DFT results

Crystal, Space group, Case, Functional, Remark, Result
molybdenum monoboride (001) (I4_1/amd) contact on silver hexafluoroantimonate (100) (Ia-3), -, -, r2SCAN+rVV10 with HSE06 band edges, this method failed a lab check: a barrier's change between two metals on one substrate, electron barrier height 0.234 eV; hole barrier height 3.10 eV
FNNi, P-3m1, -, r2SCAN+rVV10, -, dNN(N–N) 1.25 Å; Ni–N nearest-neighbor distance 1.99 Å; Ni–F nearest-neighbor distance 2.02 Å
ordered InAs0.8Sb0.2, R3m, -, DFT-LDA, -, ΔEf -0.16 eV per atom
Ag2(NH3)4SO4, P-421c, -, r2SCAN+rVV10 and r2SCAN, -, electron Fröhlich coupling constant 3.73; electron polaron binding energy Ep 127 meV; electron polaron mass 2.0 mₑ; hole Fröhlich parameter αh 6.32; mean longitudinal optical phonon energy 32 meV
AlIrSi2Sr, I-4m2, -, r2SCAN meta-GGA, -, electric field gradient (EFG) Vzz at strontium nuclei -1.41 ×10²¹ V/m²; EFG asymmetry (Sr) 0.00; magnitude of the Sr quadrupole coupling constant 10.4 MHz; highest Sr NQR frequency 1.73 MHz; electric field gradient (EFG) Vzz at aluminum nuclei -0.46 ×10²¹ V/m²; EFG asymmetry (Al) 0.00
AtMnO2Sb, P2_1/m, -, r2SCAN+rVV10, -, mh* (DOS) 2.1 mₑ; valence-band effective DOS at room temperature 7.7e+19 per cm³; E(VB) − E(VB−1) in the spin channel of the valence-band maximum 0.19 eV
Pt2TaZn, P4/mmm, -, r2SCAN meta-GGA, -, absorptive part of the interband relative permittivity at 0.5 eV 22; absorptive part of the interband relative permittivity at 0.75 eV 31; absorptive part of the interband relative permittivity at 1 eV 33; absorptive part of the interband relative permittivity at 1.25 eV 35; absorptive part of the interband relative permittivity at 1.5 eV 30; absorptive part of the interband relative permittivity at 2 eV 22
Ag2GeSe2Te, Imm2, (010) surface, r2SCAN+rVV10, -, E_surf 0.34 J m-2
LaRh2Zn4, P4_2/mnm, -, r2SCAN meta-GGA, -, ΔSC 0.020 meV; London penetration depth λL 49 nm; coherence length in the superconducting state 5000 nm; Sommerfeld constant γ including the electron-phonon factor (1 + λ) 7.9 mJ/(K² mol of formula units); Fermi-level density of states g(EF) summed over spin 0.34 per eV per atom; ħω_p 4.8 eV
Cu3In3S8Ta2, C2, -, r2SCAN meta-GGA, -, S 3p electron count per atom (filled states) 4.6; centroid of the occupied S 3p PDOS (E_VBM = 0) -3.06 eV
C3NV6, R3, -, r2SCAN meta-GGA, -, ε1 at 633 nm -1.9; Im(ε) at 633 nm 25
Pu3Rb4Te8U, R-3m, -, r2SCAN+rVV10, -, formation energy relative to the convex hull 0.0 meV per atom; crystal binding energy relative to isolated atoms 3.94 eV per atom; theoretical density 6.26 g/cm3
FeGaNiTi, F-43m, -, r2SCAN meta-GGA, -, ΔEf -0.41 eV per atom
Ga2LaPdRh, I-4m2, -, r2SCAN meta-GGA, -, σ_abs/V for a small spherical nanoparticle in water at λ = 400–700 nm 23 μm²/μm³; σ_abs/V for a small spherical nanoparticle in water at λ = 700–1350 nm 5.9 μm²/μm³
IrPt, P4/nmm, -, r2SCAN meta-GGA, -, ΔEf 0.01 eV per atom
ordered Sc0.125Al0.875N, Cm, "missing nitrogen atom, Wyckoff position 2a (0.76, 0, 0.65)", r2SCAN with HSE06 band edges, further charges may be stable, acceptor ionization energy (0/-) 4.31 eV; (0/-) thermodynamic transition level below the conduction band edge 1.04 eV; (-/2-) thermodynamic transition level above the valence band edge 5.18 eV; (-/2-) thermodynamic transition level below the conduction band edge 0.16 eV